Computed values

When Ta₈Sb in I4/mmm is calculated with PET-OMat-S (machine-learned potential), the cell volume V (Z = 2) is 335.7 Å³.

When ZrNbAs in I4/mmm is calculated with HSE06 hybrid DFT, the volume of the unit cell (Z = 4) is 218.4 Å³ and the volume per atom is 18.20 Å³.

We ran r²SCAN+rVV10 on chalcopyrite InGaP₂ and found that its cell volume is 361.8 Å³ and its number of atoms in the cell is 16.

When Ir₂PtNiSi₄ in Amm2 is calculated with r2SCAN meta-GGA, the conventional cell volume (Z = 2) is 212.2 Å³.

We ran r2SCAN meta-GGA on Ga3AlP2Bi2 in P3m1 and found that its unit cell volume (8 atoms) is 205.6 Å³.

We ran DFT (PBEsol) on α-PbO2-type SnO₂ in Pbcn and found that its volume of the conventional unit cell is 142.4 Å³, its number of formula units Z is 4 and its volume per atom is 11.87 Å³.

When TiCoSi in Pnma is calculated with DFT (PBEsol), the cell volume is 151.6 Å³, the number of atoms in the cell is 12 and the volume per atom is 12.63 Å³.

When PbSi₇C₈ in F4̄3m is calculated with r2SCAN meta-GGA, the unit cell volume (Z = 4) is 715.6 Å³.

We ran DFT (PBEsol) on PdPt3 in I4/mmm and found that its conventional cell volume is 119.0 Å³ and its number of formula units Z is 2.

We ran r2SCAN meta-GGA on TiGeSi in Cmcm and found that its unit cell volume is 182.0 Å³ and its number of formula units Z is 4.

We ran MACE-MPA-0 (machine-learned potential) on anatase-type ZrO₂ and found that its unit cell volume is 179.9 Å³ and its number of atoms in the cell is 12.

When BaSnBi in Immm is calculated with r²SCAN+rVV10, the unit cell volume (Z = 4) is 452.8 Å³ and the volume per atom is 37.73 Å³.

When NbBeBi in Cmcm is calculated with r²SCAN+rVV10, the unit cell volume is 233.8 Å³ and the number of atoms in the cell is 12.

We ran PET-OMAD-S (machine-learned potential) on CaO in F-43m and found that its conventional cell volume is 139.0 Å³ and its number of formula units Z is 4.

When double perovskite Ba₂CaTeO₆ is calculated with r2SCAN meta-GGA, the unit cell volume is 594.8 Å³ and the number of atoms in the cell is 40.

We ran HSE06 hybrid DFT on Bi₆WO₁₂ in R3̄ and found that its volume of the conventional unit cell (hexagonal axes, 57 atoms) is 895.5 Å³.